Simulation summary

| Compound | Space group | Method | Interband ε_2 at 3 eV | Interband ε_2 at 5 eV |
|---|---|---|---|---|
| ordered Ga0.2Al0.8 | I4/mmm, No. 139 | r²SCAN | 6.3 | 1.2 |